DFT results

Formula, Space group, Functional, Volume [Å³/atom]
orthorhombic Pt2Pd2In, Immm, r²SCAN, 16